DFT results

Crystal & Space group & Case & Functional & Result & observed \\
\hline
CoNb$_{2}$Ni$_{3}$ & R$\bar{3}$m & at 5 GPa & PBEsol & lattice constant a 4.681 Å; length of lattice vector c 11.58 Å; crystallographic density D$_{x}$ 9.537 g/cc; mean nearest-neighbour distance 2.478 Å; shortest bond length from Co to its first coordination sphere 2.357 Å; maximum distance from Co to its first-shell neighbors 2.357 Å & - \\
NaCl-type SnTe & - & - & HSE06 & lattice constant a 6.355 Å & a = 6.32 Å (rock salt) \\